Computed values

praseodymium cuprate (Pr₂CuO₄) (space group I4/mmm) was studied in PBEsol, where its unit cell volume equals 179.0 Å³, its number of atoms in the cell equals 14 and its volume per atom equals 12.79 Å³.
Within rigid-ion Morse (force field), BaCa₂O₃ (space group Immm) is found to have a unit cell volume of 203.4 Å³ and a number of formula units Z of 2.
Hg2STe (space group Cm) was studied in SevenNet-0 (machine-learned potential), where its unit cell volume equals 1021 Å³ and its number of atoms in the cell equals 32.
Within r²SCAN, Pd12InSb3 (space group P4/mmm) is found to have a unit cell volume of 258.7 Å³, a number of formula units Z of 1 and a volume per atom of 16.17 Å³.
InGa₂Al₂As₅ (space group Imm2) was studied in PBEsol, where its unit cell volume (20 atoms) equals 475.3 Å³.
Ni₃PdIn₂ (space group I4mm) was studied in PBEsol, where its unit cell volume (12 atoms) equals 179.5 Å³.
Al₂Cu (space group Immm) was studied in PET-MAD-S 1.6 (machine-learned potential), where its unit cell volume equals 84.94 Å³ and its number of atoms in the cell equals 6.
Within rVV10, Bi₂O₂BrI (space group P4mm) is found to have a unit cell volume (6 atoms) of 141.6 Å³ and a volume per atom of 23.61 Å³.